r²SCAN run on Cu5Ag4 in I4/mmm finished: ε2 at 0.5 eV excluding the intraband (Drude) term = 13, ε2 at 0.75 eV excluding the intraband (Drude) term = 5.8, ε2 at 1 eV excluding the intraband (Drude) term = 5.8, ε2 at 1.25 eV excluding the intraband (Drude) term = 4.8, ε2 at 1.5 eV excluding the intraband (Drude) term = 2.8, ε2 at 2 eV excluding the intraband (Drude) term = 4.7
r²SCAN run on ordered Ta2In0.5Al0.5C in P-6m2 finished: ε2 at 3 eV excluding the intraband (Drude) term = 18, ε2 at 5 eV excluding the intraband (Drude) term = 9.6
r²SCAN run on Mg6Rh5Ag in Cmmm finished: ε2 at 3 eV excluding the intraband (Drude) term = 8.5, ε2 at 5 eV excluding the intraband (Drude) term = 5.2
r²SCAN run on V6IrGe in Pm-3 finished: ε2 at 3 eV excluding the intraband (Drude) term = 18, ε2 at 5 eV excluding the intraband (Drude) term = 11
r²SCAN run on Y5Ga2Sn2 in Cmce finished: ε2 at 3 eV excluding the intraband (Drude) term = 9.2, ε2 at 5 eV excluding the intraband (Drude) term = 9.1
r2SCAN+rVV10 run on Pd2Te3Se in C2/m finished: ε2 at 3 eV excluding the intraband (Drude) term = 8.4, ε2 at 5 eV excluding the intraband (Drude) term = 3.8
r2SCAN+rVV10 run on CuInSe2 in P3m1 finished: ε2 at 3 eV excluding the intraband (Drude) term = 5.4, ε2 at 5 eV excluding the intraband (Drude) term = 12
r²SCAN run on MnCoAs in P-62m finished: ε2 at 3 eV excluding the intraband (Drude) term = 12, ε2 at 5 eV excluding the intraband (Drude) term = 9.1
r²SCAN run on Ca3Ni2Zn9 in Immm finished: ε2 at 0.5 eV excluding the intraband (Drude) term = 121, ε2 at 0.75 eV excluding the intraband (Drude) term = 59, ε2 at 1 eV excluding the intraband (Drude) term = 40, ε2 at 1.25 eV excluding the intraband (Drude) term = 25, ε2 at 1.5 eV excluding the intraband (Drude) term = 19, ε2 at 2 eV excluding the intraband (Drude) term = 16
r²SCAN run on Zn3Al4 in P6/mmm finished: ε2 at 3 eV excluding the intraband (Drude) term = 6.9, ε2 at 5 eV excluding the intraband (Drude) term = 1.3
r²SCAN run on YRuAl3 in Pm-3m finished: ε2 at 3 eV excluding the intraband (Drude) term = 13, ε2 at 5 eV excluding the intraband (Drude) term = 12
r²SCAN run on Ca4AgAuN in Cmcm finished: ε2 at 0.5 eV excluding the intraband (Drude) term = 13, ε2 at 0.75 eV excluding the intraband (Drude) term = 16, ε2 at 1 eV excluding the intraband (Drude) term = 18, ε2 at 1.25 eV excluding the intraband (Drude) term = 33, ε2 at 1.5 eV excluding the intraband (Drude) term = 14, ε2 at 2 eV excluding the intraband (Drude) term = 7.2
r2SCAN+rVV10 run on Laves phase CsBi2 in Fd-3m finished: ε2 at 0.5 eV excluding the intraband (Drude) term = 121, ε2 at 0.75 eV excluding the intraband (Drude) term = 42, ε2 at 1 eV excluding the intraband (Drude) term = 15, ε2 at 1.25 eV excluding the intraband (Drude) term = 6.6, ε2 at 1.5 eV excluding the intraband (Drude) term = 4.0, ε2 at 2 eV excluding the intraband (Drude) term = 2.4
r²SCAN run on HoNi2Si2 in I4/mmm finished: ε2 at 0.5 eV excluding the intraband (Drude) term = 52, ε2 at 0.75 eV excluding the intraband (Drude) term = 43, ε2 at 1 eV excluding the intraband (Drude) term = 24, ε2 at 1.25 eV excluding the intraband (Drude) term = 15, ε2 at 1.5 eV excluding the intraband (Drude) term = 13, ε2 at 2 eV excluding the intraband (Drude) term = 9.5
r²SCAN run on Ta15Ru in Pm-3m finished: ε2 at 3 eV excluding the intraband (Drude) term = 16, ε2 at 5 eV excluding the intraband (Drude) term = 13
r²SCAN run on Sc2IrIn8 in P4/mmm finished: ε2 at 0.5 eV excluding the intraband (Drude) term = 48, ε2 at 0.75 eV excluding the intraband (Drude) term = 38, ε2 at 1 eV excluding the intraband (Drude) term = 39, ε2 at 1.25 eV excluding the intraband (Drude) term = 36, ε2 at 1.5 eV excluding the intraband (Drude) term = 34, ε2 at 2 eV excluding the intraband (Drude) term = 27
r²SCAN run on Nb4Sn2C in Pbam finished: ε2 at 0.5 eV excluding the intraband (Drude) term = 50, ε2 at 0.75 eV excluding the intraband (Drude) term = 38, ε2 at 1 eV excluding the intraband (Drude) term = 32, ε2 at 1.25 eV excluding the intraband (Drude) term = 27, ε2 at 1.5 eV excluding the intraband (Drude) term = 22, ε2 at 2 eV excluding the intraband (Drude) term = 22
r²SCAN run on Sc3RhC4 in C2/m finished: ε2 at 3 eV excluding the intraband (Drude) term = 11, ε2 at 5 eV excluding the intraband (Drude) term = 9.0
r²SCAN run on RhGa2Al in Cmcm finished: ε2 at 0.5 eV excluding the intraband (Drude) term = 37, ε2 at 0.75 eV excluding the intraband (Drude) term = 18, ε2 at 1 eV excluding the intraband (Drude) term = 18, ε2 at 1.25 eV excluding the intraband (Drude) term = 23, ε2 at 1.5 eV excluding the intraband (Drude) term = 24, ε2 at 2 eV excluding the intraband (Drude) term = 22
r²SCAN run on FeCoGa2 in I4/mmm finished: ε2 at 3 eV excluding the intraband (Drude) term = 12, ε2 at 5 eV excluding the intraband (Drude) term = 11
r²SCAN run on Y4CuSn8 in Pmm2 finished: ε2 at 0.5 eV excluding the intraband (Drude) term = 73, ε2 at 0.75 eV excluding the intraband (Drude) term = 46, ε2 at 1 eV excluding the intraband (Drude) term = 33, ε2 at 1.25 eV excluding the intraband (Drude) term = 33, ε2 at 1.5 eV excluding the intraband (Drude) term = 24, ε2 at 2 eV excluding the intraband (Drude) term = 20
r²SCAN run on W2FePt in P4/mmm finished: ε2 at 0.5 eV excluding the intraband (Drude) term = 88, ε2 at 0.75 eV excluding the intraband (Drude) term = 58, ε2 at 1 eV excluding the intraband (Drude) term = 50, ε2 at 1.25 eV excluding the intraband (Drude) term = 49, ε2 at 1.5 eV excluding the intraband (Drude) term = 44, ε2 at 2 eV excluding the intraband (Drude) term = 30
r²SCAN run on Er3Cu4Sn4 in C2/m finished: ε2 at 0.5 eV excluding the intraband (Drude) term = 28, ε2 at 0.75 eV excluding the intraband (Drude) term = 22, ε2 at 1 eV excluding the intraband (Drude) term = 18, ε2 at 1.25 eV excluding the intraband (Drude) term = 17, ε2 at 1.5 eV excluding the intraband (Drude) term = 23, ε2 at 2 eV excluding the intraband (Drude) term = 18
r²SCAN run on Ca2AgAl6 in C2/m finished: ε2 at 3 eV excluding the intraband (Drude) term = 15, ε2 at 5 eV excluding the intraband (Drude) term = 3.9